Simulation summary

cubic CdSe(100) with a NaF(100) overlayer, lattice match 2 / r2SCAN+rVV10 / work of separation: 0.376 J/m² / shortest distance across: 2.36 Å / interface dipole: -1.20 eV
CaCO3(10-14) with a NdBO3(100) overlayer / r2SCAN+rVV10 / work of separation: 1.30 J/m² / shortest distance across: 2.29 Å / interface dipole: 0.17 eV
Ho(0001) with a ZrSi(111) overlayer / r2SCAN+rVV10 / work of separation: 2.75 J/m² / shortest distance across: 2.74 Å / contact potential: 0.78 eV
Cu3NbS4(110) with an YScO3(100) overlayer / r2SCAN+rVV10 / work of separation: 0.936 J/m² / shortest distance across: 1.88 Å / interface dipole: -1.87 eV
cubic LaAlO3(100) with a SrHg(100) overlayer, lattice match 3 / r2SCAN+rVV10 (remark: this method failed a lab check: work of separation) / work of separation: 2.25 J/m²
BaPdS2(010) with a ZrH2(101) overlayer / r2SCAN+rVV10 (remark: this method failed a lab check: work of separation) / work of separation: 1.07 J/m²
PbSe(100) with a LaB6(111) overlayer / r2SCAN+rVV10 (remark: this method failed a lab check: work of separation) / work of separation: 0.67 J/m²
Fm-3m Au(110) on P63/mmc SrIn2P2(10-10) / r2SCAN+rVV10 (remark: this method failed a lab check: work of separation) / work of separation: 1.33 J/m²
MgPdF6(0001) with an Er2O2Se(0001) overlayer / r2SCAN+rVV10 / work of separation: 2.17 J/m² / shortest distance across: 2.12 Å / interface dipole: -5.16 eV
Fm-3m CoSi2(111) on P-4m2 AlInP2(112) [zincblende (110)] / r2SCAN+rVV10 (remark: this method failed a lab check: work of separation) / work of separation: 1.65 J/m²
V2C(110) with a TbHg(110) overlayer / r2SCAN+rVV10 / work of separation: 3.49 J/m² / shortest distance across: 2.43 Å / contact potential: 0.33 eV
Ru7B3(0001) with a Nb3Pt(111) overlayer / r2SCAN+rVV10 / work of separation: 6.09 J/m² / shortest distance across: 2.50 Å / contact potential: -0.79 eV
TiN(001)–Zr-terminated CaZrO3(010) interface / r2SCAN+rVV10 (remark: this method failed a lab check: a work of adhesion's change between two substrates) / work of separation: 2.06 J/m² / work of adhesion (at most twice the metal's surface energy): 2.06 J/m²
I-42d CuGaS2(110) on F-43m AlP(110) / r2SCAN+rVV10 / work of separation: 1.83 J/m² / shortest distance across: 2.25 Å / interface dipole: 0.03 eV
Ta3B2(110) with a Cu3Al(100) overlayer / r2SCAN+rVV10 / work of separation: 3.92 J/m² / shortest distance across: 2.56 Å / contact potential: 0.0310 eV
Tl(0001)–SnO2(110) interface / r2SCAN+rVV10 (remark: this method failed a lab check: a work of adhesion's change between two substrates) / work of separation: 1.03 J/m² / work of adhesion (at most twice the metal's surface energy): 0.94 J/m² / contact angle: 0 degrees
InAs(110) with a GdAlO3(001) overlayer / r2SCAN+rVV10 / work of separation: 0.872 J/m² / shortest distance across: 2.16 Å / interface dipole: -0.240 eV
Fm-3m NaF(100) on Pnma Ca3SiO(001) / r2SCAN+rVV10 / work of separation: 0.354 J/m² / shortest distance across: 2.34 Å / interface dipole: -1.38 eV
Co(0001) on Mo2C(111) (ζ-Fe2N structure) / r2SCAN+rVV10 (remark: this method failed its lab check) / work of separation: 3.88 J/m² / work of adhesion (at most twice the metal's surface energy): 3.88 J/m² / contact angle: 58 degrees
MgTa2O6(101) with a Ru(0001) overlayer / r2SCAN+rVV10 (remark: this method failed a lab check: work of separation) / work of separation: 0.96 J/m²
Pd2Si(0001) with a Sm(0001) overlayer / r2SCAN+rVV10 / work of separation: 3.52 J/m² / shortest distance across: 2.93 Å / contact potential: -1.22 eV
SnSe(100) [Pnma] with a NiSi(111) overlayer / r2SCAN+rVV10 (remark: this method failed a lab check: work of separation) / work of separation: 1.40 J/m²
YH2(111) with a TiSi2(010) [Fddd] overlayer / r2SCAN+rVV10 / work of separation: 1.75 J/m² / shortest distance across: 1.93 Å / contact potential: 1.59 eV
FeCo(110) with a Ti2AlN(0001) overlayer / r2SCAN+rVV10 / work of separation: 5.22 J/m² / shortest distance across: 2.46 Å / contact potential: -0.13 eV
Pm-3n Nb3Ge(100) on I-42d MgSiAs2(001) / r2SCAN+rVV10 (remark: this method failed a lab check: work of separation) / work of separation: 3.02 J/m²
YNiBi(100) with a MgO(100) overlayer / r2SCAN+rVV10 / work of separation: 0.870 J/m² / shortest distance across: 1.96 Å / interface dipole: -1.19 eV
P6/mmm LaCu2(10-10) on Imma Zn2SnO4(010) [spinel (110)] / r2SCAN+rVV10 (remark: this method failed a lab check: work of separation) / work of separation: 3.58 J/m²
Ca2ZnN2(001) with a cubic CdSe(110) overlayer / r2SCAN+rVV10 / work of separation: 0.623 J/m² / shortest distance across: 2.26 Å / interface dipole: 2.22 eV
tetragonal PbTiO3(100) with a RbF(100) overlayer / r2SCAN+rVV10 / work of separation: 1.69 J/m² / shortest distance across: 2.07 Å / interface dipole: -2.40 eV
F-43m GaN(110) on F-43m CuCl(110) / r2SCAN+rVV10 / work of separation: 1.31 J/m² / shortest distance across: 1.89 Å / interface dipole: -0.462 eV
Pt2Te3(0001) with a LaCu2(10-11) overlayer / r2SCAN+rVV10 / work of separation: 1.32 J/m² / shortest distance across: 2.54 Å / contact potential: -1.73 eV
ZrW2(110) with a MgAu(110) overlayer, lattice match 3 / r2SCAN+rVV10 / work of separation: 3.10 J/m² / shortest distance across: 2.78 Å / contact potential: 0.0224 eV